{"formula": "Ru4AlSi3", "sg": "R-3m", "case": "spin-orbit: if heavy", "xc": "r²SCAN", "resistivity at 300 K of a square wire 8 nm wide in r2SCAN, with any correction for spin-orbit coupling [μΩ cm]": 23.7}